Calculated properties

Crystal; Symmetry; experimental value; Theory; Remark; Result
Ni₃Sn₄ with Zn substituted for 4 of the 9 Ni atoms; -; -; DFT (r2SCAN); it fails the test of stability; "reaction volume change ΔV/V0 (elements → compound) -6.50 %; formation energy (E_form) -0.0959 eV/atom; energy relative to competing phases 0.058 eV/atom"
ordered Zr₀.₅Ti₀.₅Ir₃; P4/mmm; -; PBEsol+DMFT; -; electronic specific heat coefficient 7.320 mJ/(mol K²)
RhBi2; C2/m; RhBi2 (α, P21/c): density 11.94 g/cm³ (X-ray); r²SCAN+rVV10; -; "hull distance 56 meV/atom; atomization energy per atom 3.82 eV per atom; density of states at the Fermi energy 0.51 per eV per atom; unenhanced Sommerfeld coefficient γ 3.57 mJ/(mol K²); crystallographic density Dx 11.55 g/cm^3; SOC-corrected formation energy -0.124 eV per atom"
Co₂BaGe₂; I4/mmm; -; DFT (r2SCAN); -; "hull distance 53 meV/atom; atomization energy per atom 4.18 eV per atom; density of states at the Fermi energy 0.29 per eV per atom; unenhanced Sommerfeld coefficient γ 3.45 mJ/(mol K²); crystallographic density Dx 6.59 g/cm^3"
W₃Ti₂CN₄; P3m1; -; PBEsol+DMFT; -; electronic specific heat coefficient 14.15 mJ/(mol K²)
CrNiSe₂; P2₁/c; -; r²SCAN+rVV10; -; "hull distance 153 meV/atom; atomization energy per atom 3.98 eV per atom; density of states at the Fermi energy 0.16 per eV per atom; unenhanced Sommerfeld coefficient γ 1.48 mJ/(mol K²); crystallographic density Dx 5.87 g/cm^3"
Sr3Pd2Ag; Pnma; -; DFT (r2SCAN); -; "hull distance 49 meV/atom; atomization energy per atom 3.20 eV per atom; density of states at the Fermi energy 0.52 per eV per atom; unenhanced Sommerfeld coefficient γ 7.32 mJ/(mol K²); crystallographic density Dx 5.55 g/cm^3"
Ga₃ZnKP₄; P3m1; -; r²SCAN, harmonic, at constant volume; -; harmonic heat capacity CV at 298 K (r2SCAN) 200.7 J/(mol K)
Sr2CuTe2F2; P-4m2; -; DFT (r2SCAN); -; "constant-volume heat capacity (Cv, 50 K) 63.0 J/(mol K); constant-volume heat capacity (Cv, 100 K) 118.3 J/(mol K); constant-volume heat capacity (Cv, 200 K) 155.4 J/(mol K); constant-volume heat capacity (Cv, 298 K) 165.2 J/(mol K); constant-volume heat capacity (Cv, 600 K) 172.2 J/(mol K); constant-volume heat capacity (Cv, 1000 K) 173.6 J/(mol K)"
Ba2ScSnSe5; Cmc21; -; r²SCAN+rVV10; -; "hull distance 73 meV/atom; atomization energy per atom 4.56 eV per atom; density of states at the Fermi energy 0.34 per eV per atom; unenhanced Sommerfeld coefficient γ 7.20 mJ/(mol K²); crystallographic density Dx 5.31 g/cm^3; SOC-corrected formation energy -1.713 eV per atom"
AlRh₂Ta; P4/mmm; -; PBEsol+DMFT; -; electronic specific heat coefficient 4.712 mJ/(mol K²)
Ta2Nb4Au3C3; C2/c; -; DFT (r2SCAN); -; "hull distance 17 meV/atom; atomization energy per atom 6.71 eV per atom; density of states at the Fermi energy 0.50 per eV per atom; unenhanced Sommerfeld coefficient γ 14.0 mJ/(mol K²); crystallographic density Dx 12.64 g/cm^3; SOC-corrected formation energy -0.493 eV per atom"
IrNiFe₂; Cmmm; -; DFT (r2SCAN); -; "hull distance 68 meV/atom; atomization energy per atom 5.37 eV per atom; density of states at the Fermi energy 0.63 per eV per atom; unenhanced Sommerfeld coefficient γ 5.92 mJ/(mol K²); crystallographic density Dx 12.1 g/cm^3; SOC-corrected formation energy -0.096 eV per atom"
Ir₂La₃Si₂; Cmcm; -; DFT (r2SCAN); -; "hull distance 26 meV/atom; atomization energy per atom 6.01 eV per atom; density of states at the Fermi energy 0.61 per eV per atom; unenhanced Sommerfeld coefficient γ 10.08 mJ/(mol K²); crystallographic density Dx 9.09 g/cm^3; SOC-corrected formation energy -0.952 eV per atom"
PtBi₂ with 2/8 of the Pt sublattice occupied by Zn and 5/16 of the Bi sublattice by Pb; -; -; DFT (r2SCAN); it fails the test of stability; "reaction volume change ΔV/V0 (elements → compound) -6.15 %; formation energy (E_form) -0.153 eV/atom; energy relative to competing phases 0.090 eV/atom"
PdLa₂Si; Amm2; -; PBEsol+DMFT; -; electronic specific heat coefficient 6.336 mJ/(mol K²)